At the r2SCAN level, TiHf₃Sc₄N₈ (R3̄m, No. 166) shows a C11 of 492 GPa, a C12 of 116 GPa, a C13 of 125 GPa, a C33 of 481 GPa, a C44 of 188 GPa and a C14 of -8.2 GPa.

At the r2SCAN+rVV10 level, SnInNaP₂ (R3m, No. 160) (temperature: 300) shows a phonon thermal conductivity κph in the direction where it is highest, from the Boltzmann equation with r2SCAN at 300 K of 5.60 W m⁻¹ K⁻¹, an isotopically pure average lattice thermal conductivity at 300 K (r2SCAN, BTE) of 4.44 W m⁻¹ K⁻¹, a Γ_4ph/Γ_total of heat-carrying phonons at 300 K (r2SCAN, BTE) of 13.6 %, a phonon mean free path at which the normalized cumulative κL reaches 0.5 (BTE with r2SCAN, T = 300 K) of 25.7 nm, a lattice thermal conductivity κa at 300 K from r2SCAN BTE calculations of 5.60 W m⁻¹ K⁻¹ and a lattice contribution to the thermal conductivity along b at 300 K (Boltzmann transport, r2SCAN meta-GGA) of 5.60 W m⁻¹ K⁻¹.

According to r2SCAN shifted to the HSE06 gap, Pb₂SrCs₃F₉ (P3̄m1, No. 164) has a refractive index n (λ → ∞) of 1.61, an electronic dielectric constant of 2.59, an index of refraction n for 589 nm light of 1.63, a long-wavelength birefringence of 0.000, a birefringence (λ = 589 nm) of 0.000 and an Abbe's number of 38.

According to HSE06, Ga substituting for Fe in MnFe2Ni2 (R-3m) (1 in 14) (remark: doubtful: it includes the strain energy of another functional's geometry) has a substitution energy of -0.63 eV.

At the r2SCAN level, Nb₃GaBi₆O₁₈ (P1, No. 1) shows a distance to the convex hull of 5 meV/atom, an atomization energy per atom of 5.12 eV per atom, a crystallographic density Dx of 8.24 g/cm³ and a formation enthalpy with spin-orbit coupling of -1.912 eV per atom.

At the r2SCAN+rVV10 level, SnTl₂Rb₂Cl₆ (C2/m, No. 12) shows an electric field gradient (EFG) Vzz at rubidium nuclei of -2.51 ×10²¹ V/m², a quadrupole asymmetry parameter for rubidium of 0.81, an unsigned quadrupole coupling constant (QCC) of Rb of 8.10 MHz, a highest nuclear quadrupole resonance frequency of rubidium of 4.47 MHz, an electric field gradient (EFG) Vzz at thallium nuclei of 2.22 ×10²¹ V/m² and a quadrupole asymmetry parameter for thallium of 0.12.

At the r2SCAN level, Nb₂TiBaO₈ (P3̄m1, No. 164) (uniaxial strain ∥ [112̄0]: +3%, transverse dimensions constant) shows a frequency of the lowest Γ-point optical mode (negative values denote imaginary frequencies) of -29.46 1/cm, a one-third of the trace of the high-frequency dielectric tensor of 3.834 and a static refractive index n(0) averaged over directions of 1.958.

At the r2SCAN level, FeRuSb4 (P2/m) shows a C11 of 209 GPa, a C12 of 55.3 GPa, a C13 of 53.6 GPa, a C22 of 144 GPa, a C23 of 19.9 GPa and a C33 of 243 GPa.

At the AM05 level, In2GaP2As (P-3m1) (remark: doubtful: it includes the strain energy of another functional's geometry) shows an enthalpy of formation of -0.02 eV per atom.

According to PBE0, a complex of a S-for-O substitution and a Li-for-Ga substitution in monoclinic gallium(III) oxide (remark: Li_Ga–S_O(+4) has rearranged away from the named sites) has a trap level Et − Ev (+4/+2) of 2.67 eV.

According to r2SCAN+U, manganese orthogermanate (Mn₂GeO₄) (Pnma, No. 62) has a magnetization M of 0.00 Bohr magnetons per atom.

At the HSE06 level, Sn₂GeSi (Pmm2, No. 25) shows a Debye characteristic temperature from elastic data of 302.1 K.

According to r2SCAN+U shifted to the HSE06 gap, WTiCa₂O₆ (P1̄, No. 2) has a refractive index n (λ → ∞) of 2.62, an electronic dielectric constant of 6.85, a long-wavelength birefringence of 0.148, a birefringence (λ = 589 nm) of 0.445 and a direct-transition absorption onset at α = 1 × 10⁴ cm⁻¹ of 1.36 eV.

At the r2SCAN level, MgCrN2 (P63/mmc) (at 300 K) shows a lattice component of thermal conductivity (κl) of 53 W m⁻¹ K⁻¹, a monoisotopic lattice thermal conductivity of 59 W m⁻¹ K⁻¹, a phonon thermal conductivity for a grain size of 100 nm of 31 W m⁻¹ K⁻¹, a lattice heat diffusivity of 17 mm²/s, a heat capacity at constant volume (Cv) of 3.15 MJ/(m³ K) and a heat-capacity-weighted anharmonic linewidth (% of frequency) of 0.41.

At the r2SCAN level, Hf4Mn3Ir (Pmmm) shows a magnetization M of 0.82 Bohr magnetons per atom.

According to r2SCAN, GaNi₄La₂Si (P3̄m1, No. 164) has an average La Bader charge of 1.44 e, an average Ni Bader charge of -0.61 e, an average Ga Bader charge of -0.14 e and an average Si Bader charge of -0.30 e.